1. C12H12F5NO4Ti [P-1]: HSE06 calculated direct band gap 4.12 eV, calculated band gap with SOC 4.12 eV